Simulation summary

2D heterostructure PtS2/HfS2 by r2SCAN+rVV10 -> interlayer binding energy 14.4 meV/Å², van der Waals gap 3.30 Å, dipole-induced potential step at the interface -0.0142 eV